Simulation summary

compound; symmetry; case; method; result
In5 Y4; P63/mcm; -; DFT-r2SCAN; "abs. cross section per particle volume (small sphere in water, 400–700 nm) 19 μm²/μm³; abs. cross section per particle volume (small sphere in water, 700–1350 nm) 4.7 μm²/μm³"
Be2 Ca1 Zn9; I41/amd; -; isotropic Eliashberg theory in r2SCAN; superconducting T_c within the isotropic approximation to Eliashberg theory 0.0 K
Ga2 Ni1 Pt9; P4/mmm; -; DFT-r2SCAN; heat of formation -0.3 eV atom⁻¹
Ca1 Ge3 Nb1; P63/mmc; -; DFT-r2SCAN; calculated bandgap 0.0 eV
Re(0001) on TiN(110) (rock salt structure); -; -; r2SCAN+rVV10; "interfacial work of separation 4.03 J m⁻²; work of adhesion W_ad (at most 2γ_metal) 4.03 J m⁻²; contact angle 75 °; metal–substrate distance 2.03 Å"
film of corundum-type Mg4Nb2O9(0001) on antifluorite Na2Te(111); -; -; r2SCAN+rVV10; "interfacial work of separation 1.30 J m⁻²; shortest nearest-neighbor distance across the interface 2.40 Å; interface dipole -0.208 eV"
Ir1 O6 Sc1 Y1; P-31c; at a temperature of 300 K; DFT-r2SCAN; "percentage ratio of third-order to harmonic forces under classical thermal sampling 15; percent 4-phonon contribution to τ⁻¹ of heat-carrying phonons 4; Wigner coherence term as a percentage of total κ_L 4"
(001) Si1 Te1 Zr1 surface; P4/nmm; outermost layer Te, subsurface Zr; r2SCAN+rVV10; surface energy 0.2 J m⁻²